{"compound": "LiCu2TaSe4", "space_group": "No. 111", "method": "r2SCAN+rVV10", "unit cell volume (Z = 1) [Å³]": 193.4}
{"compound": "Ta4NiSi", "space_group": "P4/nbm", "method": "LDA", "unit cell volume (12 atoms) [Å³]": 182.3}
{"compound": "RaLaFe2O5", "space_group": "No. 123", "method": "r2SCAN+U", "unit cell volume [Å³]": 126.0, "number of formula units Z": 1}
{"compound": "CuOsF6", "space_group": "No. 148", "method": "r2SCAN", "unit cell volume (hexagonal axes, Z = 3) [Å³]": 304.6, "volume per atom [Å³]": 12.69}
{"compound": "BaCaHf2O6", "space_group": "No. 107", "method": "LDA", "unit cell volume [Å³]": 274.7, "number of formula units Z": 2}
{"compound": "CdSnWO6", "space_group": "P42nm", "method": "PET-OMAD-S (machine-learned potential)", "unit cell volume (Z = 2) [Å³]": 223.4}
{"compound": "Ta3Mo3C5N", "space_group": "No. 3", "method": "PBEsol", "unit cell volume [Å³]": 127.5, "number of formula units Z": 1, "volume per atom [Å³]": 10.62}
{"compound": "Ti4AlC3", "space_group": "No. 194", "method": "r2SCAN", "unit cell volume [Å³]": 192.8, "number of atoms in the cell": 16}